Simulation summary

Na3Tm3ZrS8 (R-3m, No. 166) by r²SCAN -> zz component of the Na electric-field-gradient tensor in its principal axis system -0.23 ×10²¹ V/m², ηQ(Na) 0.07, magnitude of CQ(Na) 0.588 MHz, highest zero-field quadrupole resonance frequency of the Na nuclei 0.294 MHz, zz component of the Zr electric-field-gradient tensor in its principal axis system 0.93 ×10²¹ V/m², ηQ(Zr) 0.00
Ba3CrN3 (P63/m) by r²SCAN -> zz component of the Ba electric-field-gradient tensor in its principal axis system 5.47 ×10²¹ V/m², ηQ(Ba) 0.30, magnitude of CQ(Ba) 31.2 MHz, highest zero-field quadrupole resonance frequency of the Ba nuclei 15.8 MHz, zz component of the Cr electric-field-gradient tensor in its principal axis system 12.8 ×10²¹ V/m², ηQ(Cr) 0.00
Cd2AsBr (I-42d, No. 122) by r2SCAN+rVV10 -> zz component of the Cd electric-field-gradient tensor in its principal axis system -22.7 ×10²¹ V/m², ηQ(Cd) 0.30, zz component of the As electric-field-gradient tensor in its principal axis system 0.79 ×10²¹ V/m², ηQ(As) 0.00, magnitude of CQ(As) 5.94 MHz, highest zero-field quadrupole resonance frequency of the As nuclei 2.97 MHz
Pd6CuAs (I4/mmm, No. 139) by r²SCAN -> zz component of the Cu electric-field-gradient tensor in its principal axis system -3.31 ×10²¹ V/m², ηQ(Cu) 0.00, magnitude of CQ(Cu) 17.6 MHz, highest zero-field quadrupole resonance frequency of the Cu nuclei 8.79 MHz, zz component of the As electric-field-gradient tensor in its principal axis system -2.28 ×10²¹ V/m², ηQ(As) 0.00
KSrB12 (Fm-3m, No. 225) by r²SCAN -> zz component of the K electric-field-gradient tensor in its principal axis system 0.00 ×10²¹ V/m², zz component of the Sr electric-field-gradient tensor in its principal axis system 0.00 ×10²¹ V/m², zz component of the B electric-field-gradient tensor in its principal axis system -1.46 ×10²¹ V/m², ηQ(B) 0.09, magnitude of CQ(B) 1.43 MHz, highest zero-field quadrupole resonance frequency of the B nuclei 0.715 MHz
Ca3PdSn5 (P-62m, No. 189) by r²SCAN -> zz component of the Ca electric-field-gradient tensor in its principal axis system -0.42 ×10²¹ V/m², ηQ(Ca) 0.58, magnitude of CQ(Ca) 0.412 MHz, highest zero-field quadrupole resonance frequency of the Ca nuclei 0.085 MHz, zz component of the Pd electric-field-gradient tensor in its principal axis system -0.63 ×10²¹ V/m², ηQ(Pd) 0.00
(NH4)3KCu2Cl8·4H2O (P-4) by r2SCAN+U+rVV10 -> zz component of the K electric-field-gradient tensor in its principal axis system 0.044 ×10²¹ V/m², ηQ(K) 0.00, magnitude of CQ(K) 0.064 MHz, highest zero-field quadrupole resonance frequency of the K nuclei 0.032 MHz, zz component of the Cu electric-field-gradient tensor in its principal axis system -16.1 ×10²¹ V/m², ηQ(Cu) 0.18
Ni8Pd6Cu (P-1) by r²SCAN -> zz component of the Cu electric-field-gradient tensor in its principal axis system -1.05 ×10²¹ V/m², ηQ(Cu) 0.48, magnitude of CQ(Cu) 5.61 MHz, highest zero-field quadrupole resonance frequency of the Cu nuclei 2.91 MHz